Simulation summary

With DFT (r2SCAN), we obtain for CaZnSn [No. 186] a S_vib at 50 K of 13.5 J/(mol K), a S_vib at 100 K of 42.3 J/(mol K), a S_vib at 200 K of 85.5 J/(mol K), a S_vib at 298 K of 113.7 J/(mol K), a S_vib at 600 K of 165.0 J/(mol K) and a S_vib at 1000 K of 202.8 J/(mol K).